1. trigonal ZnCd₂Te₃ in P3m1, (0001) in-plane biaxial strain of -0.5%: SevenNet-0 (machine-learned potential) lowest zone-center optical phonon frequency (negative if imaginary) 27.23 cm⁻¹
2. monoclinic Cr₂CP₂ in C2/m, constrained to the V₂CP₂ lattice: r2SCAN+D3(BJ) lowest zone-center optical phonon frequency (negative if imaginary) 117.1 cm⁻¹
3. orthorhombic Ag₂GeS₂Te in Cmc2₁, shear strain of +1.5% between the [010] and [001] directions: r2SCAN lowest zone-center optical phonon frequency (negative if imaginary) 24.77 cm⁻¹
4. trigonal Ni₂LaBaSb₂ in P3̄m1: SevenNet-l3i5 (machine-learned potential) lowest zone-center optical phonon frequency (negative if imaginary) 60.87 cm⁻¹